Computed values

With r2SCAN+rVV10, we obtain for cubic Cs3BiS3 (P213) a unit-cell volume of 1067 Å³, a number of formula units Z of 4 and a volume per atom of 38.12 Å³.
Calculations on monoclinic Zr4PtSi4 (C2/m) with r2SCAN yield a cell volume V of 627.5 Å³ and a number of atoms in the cell of 36.